Computed values

Calculations on Al9Ag2Y3 (Immm) with r2SCAN yield a total e–ph coupling constant of 0.26, a Σλ_ν/λ for the three lowest phonon branches (ν = 1–3) of 21 %, a critical temperature for superconductivity of 0.00 K, a superconducting Tc from anisotropic theory of 0.00 K, a phonon-enhanced Sommerfeld coefficient of 11 mJ/(K² mol of formula units) and a DOS at E_F summed over both spin channels of 0.28 per eV per atom.
Calculations on MnP-type molybdenum monoarsenide with r2SCAN yield a total e–ph coupling constant of 0.49, a Σλ_ν/λ for the three lowest phonon branches (ν = 1–3) of 28 %, a critical temperature for superconductivity of 1.3 K, a superconducting Tc from anisotropic theory of 1.5 K, a critical temperature T_c estimated with McMillan's equation of 1.4 K and a critical temperature T_c estimated with the Allen–Dynes equation of 1.5 K.
Calculations on Ir7Lu4Ge6 (Im-3m) with r2SCAN yield a total e–ph coupling constant of 0.22, a Σλ_ν/λ for the three lowest phonon branches (ν = 1–3) of 6 %, a critical temperature for superconductivity of 0.00 K, a superconducting Tc from anisotropic theory of 0.00 K, a phonon-enhanced Sommerfeld coefficient of 15 mJ/(K² mol of formula units) and a DOS at E_F summed over both spin channels of 0.30 per eV per atom.
With r2SCAN, we obtain for Ir3V (Pm-3m) a total e–ph coupling constant of 0.29, a Σλ_ν/λ for the three lowest phonon branches (ν = 1–3) of 22 %, a critical temperature for superconductivity of 0.00 K, a superconducting Tc from anisotropic theory of 0.00 K, a phonon-enhanced Sommerfeld coefficient of 5.1 mJ/(K² mol of formula units) and a DOS at E_F summed over both spin channels of 0.42 per eV per atom.
Calculations on alpha-pentatantalum trisilicide with r2SCAN yield a total e–ph coupling constant of 0.33, a Σλ_ν/λ for the three lowest phonon branches (ν = 1–3) of 7 %, a critical temperature for superconductivity of 0.00 K, a superconducting Tc from anisotropic theory of 0.00 K, a phonon-enhanced Sommerfeld coefficient of 8.1 mJ/(K² mol of formula units) and a DOS at E_F summed over both spin channels of 0.32 per eV per atom.
With r2SCAN, we obtain for LaNi2Si2 (I4/mmm) a total e–ph coupling constant of 0.46, a Σλ_ν/λ for the three lowest phonon branches (ν = 1–3) of 45 %, a critical temperature for superconductivity of 0.73 K, a superconducting Tc from anisotropic theory of 0.84 K, a critical temperature T_c estimated with McMillan's equation of 0.84 K and a critical temperature T_c estimated with the Allen–Dynes equation of 0.86 K.